r²SCAN run on orthorhombic Cl2Zn in Pbcn, #60 finished: cell volume V (12 atoms) = 242.8 Å³, volume per atom = 20.23 Å³
r²SCAN run on rock salt IRb finished: cell volume V = 407.7 Å³, number of formula units Z = 4, volume per atom = 50.96 Å³
r²SCAN+rVV10 run on hexagonal LiIO4·3H2O in P63mc, #186 finished: unit cell volume (30 atoms) = 286.5 Å³
r²SCAN+rVV10 run on trigonal CaTe3Y2 in P-3m1, #164 finished: unit cell volume (6 atoms) = 178.7 Å³
LDA run on tetragonal Ag3V in I4/mmm, #139 (remark: not the ground state) finished: volume of the unit cell (Z = 2) = 124.7 Å³, volume per atom = 15.58 Å³
vdW-DF2 run on rhombohedral HgO in R3m, #160 (remark: doubtful: it relaxed to a cell whose proportions differ from the given one's by over 8%) finished: cell volume (hexagonal axes) = 358.5 Å³, number of formula units Z = 9, volume per atom = 19.92 Å³
GGA-PBEsol run on tetragonal NSb2Sr4 in I4/mmm, #139 finished: unit-cell volume (Z = 2) = 424.3 Å³
PET-OMat-S (machine-learned potential) run on orthorhombic BiIn2Te in Cmcm, #63 finished: cell volume V (16 atoms) = 549.9 Å³, volume per atom = 34.37 Å³
r²SCAN+U run on tetragonal Mn5O12Si3 in I41/a, #88 finished: unit-cell volume (Z = 8) = 1659 Å³
r²SCAN run on La2Ce2O7 in Fd-3m finished: conventional cell volume = 1401 Å³, number of atoms in the cell = 88, volume per atom = 15.92 Å³
r²SCAN run on Zr2N2O in I4/mmm finished: unit-cell volume (10 atoms) = 178.2 Å³, volume per atom = 17.82 Å³
GGA-PBEsol run on tetragonal Cd5STe4 in I-4m2, #119 finished: unit-cell volume (20 atoms) = 641.3 Å³